Within r2SCAN+rVV10, rhombohedral ZrBi3K3S8 (R-3m, no. 166) is found to have a cell volume V (hexagonal axes, Z = 3) of 1243 Å³. orthorhombic CdPt2CaSr (Imm2, no. 44) was studied in GGA-PBEsol, where its cell volume V (10 atoms) equals 229.7 Å³. orthorhombic Si5C3Ge2 (Imm2, no. 44) was studied in DFT-LDA, where its cell volume V (20 atoms) equals 260.8 Å³ and its volume per atom equals 13.04 Å³. Within LAK, D023 HfAl3 (I4/mmm) is found to have a cell volume V (Z = 4) of 274.1 Å³.